Computed values

AuIn<sub>2</sub>PuO<sub>8</sub> in C2/m by r²SCAN => hole mass (along b) 1.4 m_e, hole mass (at 3° from the normal to the bc plane) 10 m_e, hole mass (at 3° from c) 38 m_e
Rb<sub>3</sub>Sc<sub>3</sub>PaS<sub>8</sub> in R-3m by r2SCAN+rVV10 => hole mass (in the ab plane) 18 m_e